According to Stillinger-Weber (force field), ordered HgS₀.₇₅Se₀.₂₅ in P4̄m2 has a unit cell volume of 206.7 Å³ and a number of atoms in the cell of 8.
At the r2SCAN+rVV10 level, MgRuB4 in Pbam shows a unit cell volume of 223.4 Å³ and a number of atoms in the cell of 24.
At the PET-MAD-S 1.6+D3(BJ) (machine-learned potential) level, HgZnSe2 in P-4m2 shows a unit cell volume of 102.2 Å³ and a number of formula units Z of 1.
At the r2SCAN+U level, NiP₄O₁₂ in P1̄ shows a unit cell volume (34 atoms) of 454.9 Å³ and a volume per atom of 13.38 Å³.
At the HSE12s+SOC level, TiIr in P4/mmm shows a unit cell volume of 29.35 Å³ and a number of formula units Z of 1.
At the DFT-PBEsol level, MoRu2Ni in P4/mmm shows a unit cell volume (4 atoms) of 52.12 Å³.
According to PET-OMat-S (machine-learned potential), Sc₂Zr₂CoNiZn₂ in I4mm has a unit cell volume (Z = 2) of 277.4 Å³ and a volume per atom of 17.34 Å³.
According to PBE+D3, defect chalcopyrite zinc selenogallate in I4̄ has a unit cell volume of 331.9 Å³, a number of formula units Z of 2 and a volume per atom of 23.71 Å³.